DFT results

Within PET-OMAD-S (machine-learned potential), CdLiPt6 [#123] is found to have a cell volume of 119.1 Å³ and a number of atoms in the cell of 8.
platinous sulfide [#131] was studied in r2SCAN0, where its unit cell volume (Z = 2) equals 73.76 Å³ and its volume per atom equals 18.44 Å³.